DFT results

Ba3Bi2O in Cmcm was studied in r²SCAN+rVV10, where its NN Ba–O separation equals 2.45 Å and its NN Ba–Bi separation equals 3.67 Å.

Within r2SCAN, MoPd2Au in P4/mmm is found to have a NN Mo–Pd separation of 2.74 Å and a shortest Au–Au distance of 2.77 Å.

Y11Pd4Al9 in Cmmm was studied in r2SCAN, where its NN Y–Pd separation equals 2.80 Å, its shortest Al–Al distance equals 2.85 Å, its NN Pd–Al separation equals 2.88 Å and its NN Y–Al separation equals 3.12 Å.

Within r²SCAN+rVV10, BiP in C2/m is found to have a shortest P–P distance of 2.21 Å and a NN Bi–P separation of 2.69 Å.

CsKMgH4 in Cmcm was studied in r2SCAN, where its NN Mg–H separation equals 1.93 Å, its NN K–H separation equals 2.80 Å and its NN Cs–H separation equals 2.96 Å.

Within r2SCAN, Pd5ZnIn2 in Pbam is found to have a NN Pd–Zn separation of 2.61 Å and a NN Pd–In separation of 2.74 Å.

K2SrGaBr5 in Cmc21 was studied in r²SCAN+rVV10, where its NN Ga–Br separation equals 2.88 Å, its NN Sr–Br separation equals 2.97 Å and its NN K–Br separation equals 3.22 Å.

BaPmAgTe3 in Cmcm was studied in r²SCAN+rVV10, where its NN Ag–Te separation equals 2.80 Å, its NN Pm–Te separation equals 3.14 Å and its NN Ba–Te separation equals 3.45 Å.

BaAu2SnSe4 in C222_1 was studied in r²SCAN+rVV10, where its NN Au–Se separation equals 2.44 Å, its NN Sn–Se separation equals 2.57 Å and its NN Ba–Se separation equals 3.37 Å.

MgMn2Au4Al in P4/mmm was studied in r2SCAN, where its NN Au–Al separation equals 2.75 Å, its NN Mn–Au separation equals 2.75 Å and its NN Mg–Au separation equals 2.81 Å.

Within r²SCAN+rVV10, BaSrCu2 in P-3m1 is found to have a shortest Cu–Cu distance of 2.50 Å, a NN Sr–Cu separation of 3.17 Å and a NN Ba–Cu separation of 3.29 Å.

Within r²SCAN+rVV10, RbCuNpSe3 in Cmcm is found to have a NN Cu–Se separation of 2.42 Å, a NN Np–Se separation of 2.81 Å and a NN Rb–Se separation of 3.41 Å.

Within r2SCAN, Ba3AgIn2 in Cmmm is found to have a NN Ba–Ag separation of 3.48 Å and a NN Ba–In separation of 3.59 Å.

Within r2SCAN, Zn2GeF8 in C2/m is found to have a NN Ge–F separation of 1.80 Å and a NN Zn–F separation of 1.96 Å.

BaInSn2Br8 in P2/m was studied in r²SCAN+rVV10, where its NN In–Br separation equals 2.87 Å, its NN Sn–Br separation equals 2.93 Å and its NN Ba–Br separation equals 3.18 Å.

Within r2SCAN, Ti4Rh3Cu4 in Immm is found to have a shortest Cu–Cu distance of 2.54 Å, a NN Ti–Cu separation of 2.60 Å and a NN Ti–Rh separation of 2.60 Å.